Calculated properties

| Compound | Symmetry | Case | Method | Remark | Result |
|---|---|---|---|---|---|
| Na3PaTi2S6 | C2/m | - | DFT (r2SCAN) | - | absolute local spin moment on Pa including SOC 0.38 μ_B; absolute local spin moment on Ti including SOC 1.11 μ_B |
| Pd2InSi | Pmmn | - | DFT (r2SCAN) | - | lightness (L*) 79; a* -1; CIE b* -1; chroma in the CIE L*a*b* colour space 2 |
| Cu₄InSb | F4̄3m, #216 | - | DFT (r2SCAN) | - | formation energy 0.1 eV per atom |
| CuAlBr4 | P-42c | Ti on Al's site, in equilibrium with the phases into which the crystal would decompose | r²SCAN+rVV10 with HSE06 band edges | - | formation energy (E_F = E_g/2) 0.91 eV |
| Ga₄SnS₇ | Pc, #7 | point defect Sb_{Sn} | r²SCAN with HSE06 band edges | - | no-phonon line energy for hole trapping by the defect in charge state 0 2.24 eV; E_rel (h⁺ capture at q = 0) 0.98 eV; mean phonon energy ħω for hole capture at q = 0 21 meV; Huang–Rhys factor S (lower bound, hole capture, q = 0) 47.1; classical energy barrier for hole capture by multiphonon emission at charge 0 0.41 eV; PL peak position for radiative hole capture by the 0 charge state 1.26 eV |
| Pb₅MnS₆ | C2/m, #12 | - | r²SCAN+rVV10 shifted to the HSE06 gap | - | n(589 nm) at 13° from c 4.24; index of refraction along b at a wavelength of 589 nm 4.29; real part of the refractive index at 589 nm with the electric field 32° off the a axis 4.38 |
| I4/mmm In(101) on R-3m Bi2Te2S(0001) | - | - | r²SCAN+rVV10 | this method failed a lab check: work of separation | ideal work of separation 0.414 J m-2 |
| Sc5As4S | Immm | - | DFT (r2SCAN) | - | C_abs/V of a small sphere in water (400–700 nm) 12 μm²/μm³; C_abs/V of a small sphere in water (700–1350 nm) 5.7 μm²/μm³ |
| Pd₅Bi₂Se₂ | C2/m, #12 | - | DFT (r2SCAN) | - | NN Pd–Se separation 2.44 Å; closest Pd–Pd contact distance 2.74 Å; NN Pd–Bi separation 2.75 Å |
| C₆H₄N₂O₅ | P2₁2₁2₁, #19 | - | r²SCAN+rVV10 | - | hole effective mass along a 0.64 m₀ |
| LiLa₈Zn₇C₈ | Cm, #8 | - | DFT (r2SCAN) | - | average volume per atom 21 Å3/atom |
| TaNi | P4/mmm, #123 | - | WC | - | softest optical mode frequency at q = 0 (negative if unstable) 180.1 1/cm |